Simulation summary

[DFT (r2SCAN)] BaNi2P2 (space group I4/mmm): unit-cell volume (10 atoms) = 183.5 Å³